## Be2Si2As3P in C2
GAM results
unit cell volume: 300.3 Å³
number of formula units Z: 2

## C15 LuRh2 in Fd-3m
optB88-vdW results
volume of the unit cell (24 atoms): 414.5 Å³

## CdAlCl4 in P-1
HSE06+D3 results
volume of the conventional unit cell: 351.6 Å³
number of atoms in the cell: 12

## Ca2In2O5 in Ima2
r²SCAN results
unit-cell volume: 510.0 Å³
number of formula units Z: 4

## GeSi2C2Sn in Cm
PET-OMAD-S (machine-learned potential) results
cell volume V: 362.8 Å³
number of formula units Z: 4
volume per atom: 15.12 Å³

## CdZn3SeTe3 in Pmm2
PET-OMat-S (machine-learned potential) results
unit-cell volume: 236.8 Å³
number of formula units Z: 1
volume per atom: 29.60 Å³

## chromite (FeCr2O4)
PBE results
cell volume V (Z = 8): 588.6 Å³
volume per atom: 10.51 Å³

## Zr6NiSe2 in P-62m
optPBE-vdW results
cell volume V: 178.0 Å³
number of formula units Z: 1

## Ca2ZnO3 in P-3m1
r²SCAN results
unit cell volume (Z = 1): 73.93 Å³

## zirconium dodecaboride in Fm-3m
r²SCAN0 results
unit-cell volume (52 atoms): 399.4 Å³

## Au5Ga2Pb2 in C2/m
PBEsol results
volume of the conventional unit cell: 373.3 Å³
number of formula units Z: 2

## GdY3O4F4 in Cm
PBEsol results
volume of the conventional unit cell (Z = 2): 313.6 Å³
volume per atom: 13.06 Å³

## Zr4BN2 in Cmmm
r²SCAN results
unit-cell volume: 203.8 Å³
number of atoms in the cell: 14
volume per atom: 14.56 Å³

## LiZn2ScO4 in I-4
PBEsol results
unit-cell volume (16 atoms): 191.0 Å³

## Tl3U3VS8 in R-3m
r²SCAN+rVV10 results
unit cell volume (hexagonal axes): 1202 Å³
number of formula units Z: 3

## SrCoZnIn4 in P4/mmm
r²SCAN results
cell volume: 161.0 Å³
number of atoms in the cell: 7

## Y4SeS5 in C2/m
r²SCAN results
volume of the unit cell: 527.0 Å³
number of formula units Z: 2

## LiRuPtGe in Pnma
PBEsol results
volume of the conventional unit cell: 205.1 Å³
number of atoms in the cell: 16

## wurtzite magnesia in P63mc
PBEsol results
cell volume (4 atoms): 47.33 Å³

## Tl2MgHgI6 in R3
r²SCAN+rVV10 results
conventional cell volume (hexagonal axes): 1175 Å³
number of formula units Z: 3
volume per atom: 39.17 Å³

## YNi2Ge2 in I4/mmm
PBE results
cell volume: 162.8 Å³
number of formula units Z: 2

## NaInBr4 in I-4
PET-OMat-S+D3(BJ) (machine-learned potential) results
cell volume: 439.6 Å³
number of formula units Z: 2

## WMnB2 in Amm2
r²SCAN results
volume of the conventional unit cell: 76.48 Å³
number of atoms in the cell: 8
volume per atom: 9.560 Å³

## TaMoN in P4/nmm
r²SCAN results
conventional cell volume (Z = 2): 73.98 Å³
volume per atom: 12.33 Å³

## Ti6MoWCo4 in I4/mmm
EAM (force field) results
volume of the conventional unit cell: 363.3 Å³
number of formula units Z: 2
volume per atom: 15.14 Å³

## cubic palladium disulfide
PET-OMAD-S (machine-learned potential) results
cell volume (Z = 4): 201.2 Å³

## Zn2Al2O5 in P-4m2
r²SCAN results
cell volume V: 730.8 Å³
number of atoms in the cell: 72

## Cs2Nb3Sn5Br in P-3m1
r²SCAN results
unit cell volume: 444.0 Å³
number of formula units Z: 1
volume per atom: 40.36 Å³

## ordered Ba0.5Sr0.5Fe2PAs in Amm2
PET-OMat-S (machine-learned potential) results
unit-cell volume: 366.0 Å³
number of atoms in the cell: 20

## NiPt3Si4 in Pm
PBE results
volume of the unit cell: 116.8 Å³
number of atoms in the cell: 8

## Ba2HgAsP in Cmc21
r²SCAN results
conventional cell volume (20 atoms): 636.0 Å³
volume per atom: 31.80 Å³

## ScNi5Al4 in P4/mmm
vdW-DF3-opt2 results
volume of the unit cell (Z = 1): 125.3 Å³
volume per atom: 12.53 Å³